Computed values

According to DFT (r2SCAN), MgCuAgTiS4 in I-4 has a computed band gap of 1.26 eV.